Ti6MnRu5 (Immm, No. 71)
functional: r²SCAN
total spin moment per formula unit: 0.00 μB

Co2NbTe6 (P6_3/mmc, No. 194)
functional: r2SCAN+rVV10
remark: the magnetic order is undecided
total spin moment per formula unit: 0.00 μB

V3Rh5 (Amm2, No. 38)
functional: r²SCAN
total spin moment per formula unit: 0.00 μB

Y3InO6 (R-3, No. 148)
functional: r²SCAN
total spin moment per formula unit: 0.00 μB

Th2Ag (I4/mcm, No. 140)
functional: r²SCAN
total spin moment per formula unit: 0.00 μB

MgAl2Se2S2 (R-3m, No. 166)
functional: HSE06+D3
total spin moment per formula unit: 0.00 μB

PrTh (R-3m)
functional: r2SCAN+D4
remark: 4f moments left out
total spin moment per formula unit: 0.00 μB

Ta2Mo2GaB4 (Immm, No. 71)
functional: r²SCAN
total spin moment per formula unit: 0.00 μB